Computed values

* Tl2GeCl2F4 in C2/m, No. 12: r2SCAN+rVV10 EFG tensor eigenvalue V_zz for Tl 7.03 ×10²¹ V/m², quadrupole asymmetry parameter for thallium 0.62, EFG tensor eigenvalue V_zz for Ge 7.12 ×10²¹ V/m², quadrupole asymmetry parameter for germanium 0.11, abs(C_Q) for Ge 33.8 MHz, maximum germanium nuclear quadrupole resonance (NQR) frequency 5.62 MHz
* Cs2K2HgSb2 in R-3m, No. 166: r2SCAN+rVV10 atomic volume 48.8 A^3/atom
* In3GaTe2SeS in Cm, No. 8, +2.25% shear strain between [001] and [010]: TASK calculated smallest valence-to-conduction band gap at the same k-point 1.487 eV
* La2BiAl3O9 in P3c1, No. 158: a learned potential, harmonic, on a structure that the potential relaxed and DFT didn't lowest Γ-point optical phonon frequency from a machine-learned potential (negative if imaginary) -12 cm⁻¹, ω_max(Γ) (MLIP, no LO-TO splitting) 787 cm⁻¹, minimum phonon frequency over cell-doubling q-points with a machine-learned interatomic potential (negative values denote imaginary frequencies) 30 cm⁻¹, wavenumber of the largest imaginary mode from a machine-learned force field (written as negative, 0 if absent) -12 cm⁻¹, maximum phonon frequency (machine-learning potential) 789 cm⁻¹